Simulation summary

With PET-OMat-S (machine-learned potential), we obtain for GaAl4P4As [Cm] a conventional cell volume of 427.6 Å³ and a number of atoms in the cell of 20.
Calculations on BeP$_{2}$Zn$_{2}$ [P4$_{2}$/nmc] with r2SCAN yield a conventional cell volume of 161.8 Å³, a number of atoms in the cell of 10 and a volume per atom of 16.18 Å³.
With r2SCAN+rVV10, we obtain for AgIn$_{5}$Se$_{8}$ [P-42m] a conventional cell volume (Z = 1) of 395.5 Å³ and a volume per atom of 28.25 Å³.
With LDA, we obtain for BMg [R-3m] a conventional cell volume (hexagonal axes, Z = 6) of 146.3 Å³.